We ran r²SCAN on KTeOF3 in P4_2/n and found that its bulk over shear modulus is 1.98, its longitudinal sound speed is 3.27 km/s, its transverse sound speed is 1.80 km/s, its mean sound speed is 2.00 km/s, its Debye temperature is 233 K and its minimum lattice thermal conductivity is 0.58 W/(m K).
We ran HSE on CaBPO5 in P3121 and found that its calculated band gap is 7.38 eV.
We ran PET-MAD-S 1.6 (machine-learned potential) on In5PAs2Sb2 in R3m (remark: metallic, and in good metals electrons carry most of the heat; the lattice part leaves out scattering by electrons, so may be too high) and found that its lowest optical phonon at the zone centre (negative if imaginary) is 28.14 cm⁻¹, its mean lattice thermal conductivity at 300 K is 10.19 W/(m K), its lattice thermal conductivity across the c axis at 300 K is 11.04 W/(m K) and its mean lattice thermal conductivity at 300 K with a single isotope of each element is 10.22 W/(m K).
We ran r²SCAN on Co8RhS8 in Fm-3m and found that its interband ε2 (0.5 eV) is 53, its interband ε2 (0.75 eV) is 37, its interband ε2 (1 eV) is 37, its interband ε2 (1.25 eV) is 29, its interband ε2 (1.5 eV) is 23 and its interband ε2 (2 eV) is 26.
We ran rVV10 on GaB2N2Sb in P3m1 and found that its density of states within about 0.4 eV of the Fermi level is 0.189 states/eV per atom.
We ran r²SCAN on K2Cu2HfSe4 in C2/m and found that its electrons per atom (filled shells, K 3p) is 6.0, its band centre from the valence band top (filled shells, K 3p) is -14.97 eV, its electrons per atom (filled shells, Cu 3d) is 9.8, its band centre from the valence band top (filled shells, Cu 3d) is -2.39 eV, its electrons per atom (filled shells, Hf 5d) is 2.7 and its electrons per atom (filled shells, Se 4p) is 4.9.
We ran r²SCAN on Ti2CuAl3 in R-3m and found that its mean spins with what they induce (Ti) is 0.91 μB.
We ran r²SCAN on Ag2RhGa in P4/mmm and found that its field gradient Vzz (Ag) is 8.06 ×10²¹ V/m², its field gradient's asymmetry (Ag) is 0.65, its field gradient Vzz (Rh) is -7.33 ×10²¹ V/m², its field gradient's asymmetry (Rh) is 0.00, its field gradient Vzz (Ga) is 6.08 ×10²¹ V/m² and its field gradient's asymmetry (Ga) is 0.00.
We ran r²SCAN + spin-orbit coupling on valence-band holes in low-barium disilicate and found that its highest power factor over relaxation time (300 K) is 18 ×10¹⁰ W/(m K² s), its highest power factor over relaxation time (600 K) is 22 ×10¹⁰ W/(m K² s) and its highest power factor over relaxation time (900 K) is 20 ×10¹⁰ W/(m K² s).
When K2AgSb in Cmcm is calculated with r²SCAN+rVV10, the vibrational free energy (50 K) is 16 meV/atom, the vibrational free energy (100 K) is 8 meV/atom, the vibrational free energy (200 K) is -24 meV/atom, the vibrational free energy (298 K) is -67 meV/atom, the vibrational free energy (600 K) is -245 meV/atom and the vibrational free energy (1000 K) is -542 meV/atom.
We ran r²SCAN with HSE06 band edges on a vacant F site in cubic potassium hexafluoroantimonate (remark: By its imaginary polar vibration the perfect crystal would distort at 0 K, and these numbers are for the undistorted form) and found that its transition level above valence band (+1/0) is 4.57 eV, its transition level below conduction band (+1/0) is 3.21 eV, its transition level above valence band (0/-1) is 5.60 eV and its transition level below conduction band (0/-1) is 2.19 eV.
When WMoS4 in Amm2 is calculated with r²SCAN+rVV10, the hole density of states mass is 0.77 m_e, the effective density of valence states at 300 K is 1.7e+19 per cm³ and the distance to the next valence band is 1.37 eV.
When Ca2VO4 in I-42d (spins alternating (001) planes) is calculated with r²SCAN, the calculated smallest direct gap is 0.837 eV.
We ran r²SCAN on Y8RhPd2 in C2/m and found that its plasma frequency is 2.30 eV, its rms Fermi velocity is 2.44 ×10⁵ m/s, its resistivity times mean free path is 23.9 ×10⁻¹⁶ Ω m², its lowest plasma frequency is 1.80 eV, its highest plasma frequency is 2.76 eV and its resistivity times mean free path along best axis is 16.7 ×10⁻¹⁶ Ω m².
We ran r²SCAN on LaYS3 (lanthanum yttrium sulfide) in Pnma and found that its electron effective mass is 0.48 electron masses.
We ran r²SCAN on SrAu2S4 in I41/a and found that its vibrational free energy (50 K) is 36 meV/atom, its vibrational free energy (100 K) is 32 meV/atom, its vibrational free energy (200 K) is 14 meV/atom, its vibrational free energy (298 K) is -15 meV/atom, its vibrational free energy (600 K) is -144 meV/atom and its vibrational free energy (1000 K) is -375 meV/atom.
When Sr2AgGa4Al3 in P-4m2 is calculated with r²SCAN, the states at the Fermi level is 0.29 per eV per atom.
When W2MoSe2S4 in P3m1 is calculated with r²SCAN+rVV10, the distance to the next valence band is 0.20 eV.
We ran r²SCAN on Y2Rh5As2 in P4/mmm and found that its permittivity at 633 nm (ε1) is -10 and its permittivity at 633 nm (ε2) is 21.
We ran r²SCAN on K4V2O7 (potassium pyrovanadate) in C2/m and found that its formation energy is -2.47 eV per atom.
We ran r²SCAN on HfZrNiAs in P2_1/m and found that its plasma frequency is 2.81 eV, its rms Fermi velocity is 3.35 ×10⁵ m/s, its resistivity times mean free path is 22.9 ×10⁻¹⁶ Ω m², its lowest plasma frequency is 1.70 eV, its highest plasma frequency is 4.00 eV and its resistivity times mean free path along best axis is 12.4 ×10⁻¹⁶ Ω m².
We ran r²SCAN+rVV10 on C5H5CuN6O in P21/c and found that its electron mass within layers is 1.9 m_e, its electron density of states mass is 4.2 m_e, its effective density of conduction states at 300 K is 2.2e+20 per cm³, its distance to the next conduction band is 0.00 eV, its hole mass is 3.1 m_e and its hole mass within layers is 2.1 m_e.
We ran r²SCAN+rVV10 on C12H12O2S in P1 and found that its energy above hull is 217 meV/atom, its cohesive energy is 4.90 eV/atom and its density is 1.41 g/cm³.
When C12H9BrN2O in P-1 is calculated with r²SCAN+rVV10 shifted to the HSE06 gap, the refractive index at long wavelengths is 1.86, the electronic permittivity is 3.47, the refractive index at 589 nm is 1.93, the birefringence at long wavelengths is 0.592, the birefringence at 589 nm is 0.701 and the Abbe number is 15.